| crystal | space group | system | functional | remark | result | lab value |
|---|---|---|---|---|---|---|
| In2Al4AsP5 | Cm | - | r2SCAN+rVV10 | - | modulus of rigidity (G) 43 GPa; Young's modulus E 109 GPa | - |
| In$_{3}$GdO$_{6}$ | P-3m1 | - | r2SCAN | - | density 7.06 g cm⁻³; formation energy ΔE$_{cp}$ relative to the most competing phases 129 meV/atom; cohesive energy per atom 5.02 eV per atom | - |
| MoTiInO$_{6}$ | P4$_{2}$nm | - | r2SCAN+U | - | energy above the ground-state hull 30 meV/atom; density 5.70 g cm⁻³ | - |
| hexagonal AuSn(10-11)/cubic ZnAl$_{2}$S$_{4}$(110) stack | - | - | r2SCAN+rVV10 | - | shortest nearest-neighbor distance across the interface 2.43 Å; interface dipole potential step ΔV -0.43 eV | - |
| AlNiLa$_{3}$ | P4$_{2}$/mnm | - | r2SCAN | - | first-neighbor distance r(Ni–Ni) 2.56 Å; first-neighbor distance r(La–Ni) 2.64 Å; first-neighbor distance r(Ni–Al) 2.81 Å | - |
| PbSWO$_{6}$ | P3 | - | rMS-RPBEl | - | formation energy from the elements -1.39 eV per atom | - |
| Mn$_{3}$CaO$_{6}$ | P2$_{1}$/c | - | r2SCAN+U | - | largest local spin moment inside an integration sphere 3.31 Bohr magnetons; energy difference E$_{non}$-AM − E$_{AM}$ between the most stable non-altermagnetic and altermagnetic orders -4.1 meV per magnetic atom | - |
| SnHgAg$_{2}$S$_{2}$Se$_{2}$ | Fmm2 | - | r2SCAN | - | a 8.237 Å; lattice constant b 8.466 Å; lattice constant c 12.11 Å; density 5.953 g cm⁻³; average nearest-neighbor distance 2.511 Å | - |
| IrSnTe$_{4}$ | C2/m | - | r2SCAN+rVV10 | - | plasma energy 3.10 eV; rms electron group velocity at E$_{F}$ 5.00 ×10⁵ m/s; ρλ 27.5 ×10⁻¹⁶ Ω m²; lowest plasma frequency ω$_{p}$ 2.51 eV; plasma frequency along the direction where it is highest 3.41 eV; ρλ product along the best axis 23.4 ×10⁻¹⁶ Ω m² | - |
| Ru2As3P | Pm | holes | r2SCAN+SOC | The undoped crystal's own electrons and holes change the coefficient by 10 μV/K or more up to 10¹⁸ per cm³ at 600 K and up to 10²⁰ at 900 K, and the second set's often at heavier doping and lower temperature too. Those values hang on the gap, and on giving electrons and holes the same relaxation time. r2SCAN usually makes a gap too narrow. HSE06 gives these bands a gap of 0.84 eV | thermopower at 900 K for a doping level of 1e+18 cm⁻³ 53 μV/K; thermopower at 900 K for a doping level of 1e+19 cm⁻³ 214 μV/K; thermopower at 900 K for a doping level of 1e+20 cm⁻³ 331 μV/K; thermopower at 900 K for a doping level of 1e+21 cm⁻³ 185 μV/K | - |
| PtAl$_{2}$ contact to InGaP$_{2}$(001) | - | - | r2SCAN | - | interface energy per unit area 0.81 J/m2 | - |
| SnAl$_{2}$Ga$_{2}$ | P4/mbm | - | r2SCAN | - | imaginary dielectric function ε$_{2}$ (interband only) at 0.5 eV 222; imaginary dielectric function ε$_{2}$ (interband only) at 0.75 eV 157; imaginary dielectric function ε$_{2}$ (interband only) at 1 eV 110; imaginary dielectric function ε$_{2}$ (interband only) at 1.25 eV 65; imaginary dielectric function ε$_{2}$ (interband only) at 1.5 eV 45; imaginary dielectric function ε$_{2}$ (interband only) at 2 eV 18 | - |
| Co$_{2}$P$_{3}$O$_{10}$ | P-1 | (10-1) face, outermost layer O, subsurface O, P, O and Co | r2SCAN+U | - | sphere-integrated magnetic moment of the topmost cobalt atoms 2.74 Bohr magnetons | - |
| La6FeBi2 | Fm-3m | 57Fe Mössbauer spectrum | r2SCAN+rVV10 | - | Fe Mössbauer isomer shift with respect to α-iron -0.61 mm/s; ΔE$_{Q}$(Fe) 0.00 mm/s | - |
| Nb$_{6}$ScCl$_{18}$ | R-3 | - | HSE06 | - | calculated smallest valence-to-conduction band separation at the same k-point 1.38 eV | - |
| cubic BAs | F-43m | -0.8% uniaxial strain along [110] | PBEsol | - | calculated lowest direct bandgap 3.138 eV | unstrained BAs (F-43m): smallest direct gap 4.12 eV (298 K, ellipsometry) |